First-principles data

With DFT (r2SCAN), we obtain for Fe9Se8 in P4mm a net spin moment of 0.0 μB/atom.

With DFT (r2SCAN), we obtain for Sn4Ga2Mn6Zr in P6/mmm a net spin moment of 1.6 μB/atom.

With DFT (r2SCAN), we obtain for InNi5Sr in R-3m a net spin moment of 0.0 μB/atom.

Calculations on Co2LiO4 in C2/c with r2SCAN+U yield a net spin moment of 0.0 μB/atom.

Calculations on MnMgBiO6 in P-1 with DFT (r2SCAN) yield a net spin moment of 0.1 μB/atom.

Calculations on Tb19As7Se18 in P1 with r2SCAN+rVV10 (remark: 4f moments left out) yield a net spin moment of 0.0 μB/atom.

Calculations on YFe2Co2 in I4/mmm with DFT (r2SCAN) yield a net spin moment of 1.5 μB/atom.

With r2SCAN+rVV10, we obtain for Ga2Lu2SrOS6 in P312 a net spin moment of 0.0 μB/atom.

With DFT (r2SCAN), we obtain for CrZrHfN3 in C2 a net spin moment of 0.4 μB/atom.

Calculations on Sc3Te in Pnma with DFT (r2SCAN) yield a net spin moment of 0.0 μB/atom.

With r2SCAN+rVV10, we obtain for SrPb3S4 in P4/mmm a net spin moment of 0.0 μB/atom.

Calculations on Fe4UP12 in Im-3 with DFT (r2SCAN) yield a net spin moment of 0.1 μB/atom. In the lab, it shows a saturation moment per atom of 0.112 μB (filled skutterudite, single crystal, 1.9 K, magnetisation reached at 3 T).

Calculations on cubic BaTiO3 in Pm-3m with hybrid DFT (HSE06) yield a net spin moment of 0.0 μB/atom.

Calculations on ZrRaS3 in Pnma with r2SCAN+rVV10 yield a net spin moment of 0.0 μB/atom.

Calculations on CdCl2-type NiCl2 in R-3m with vdW-DF3-opt2 (remark: in its own antiferromagnetic order) yield a net spin moment of 0.0 μB/atom.

With DFT (r2SCAN), we obtain for GdLiO2 in Pnma a net spin moment of 0.0 μB/atom.

Calculations on Al2Cu6CoAg3 in Cm with DFT-PBEsol yield a net spin moment of 0.1 μB/atom.

Calculations on Cu2Mn6MgBa3As6Te2 in Imm2 with HSEsol yield a net spin moment of 0.0 μB/atom.

Calculations on BiS in P-3m1 with vdW-DF-cx yield a net spin moment of 0.0 μB/atom.

With DFT (r2SCAN), we obtain for Pt2Rh8Fe in C2/m a net spin moment of 0.0 μB/atom.

With DFT (r2SCAN), we obtain for Ni2FeY2 in Immm a net spin moment of 0.0 μB/atom.

With r2SCAN+U+rVV10, we obtain for Tc2MnHgO8 in P-3m1 a net spin moment of 0.0 μB/atom.

Calculations on Sm6TaO12 in R-3 with DFT-PBEsol yield a net spin moment of 1.5 μB/atom.

Calculations on Nb3MnO8 in Cm with r2SCAN+U yield a net spin moment of 0.1 μB/atom.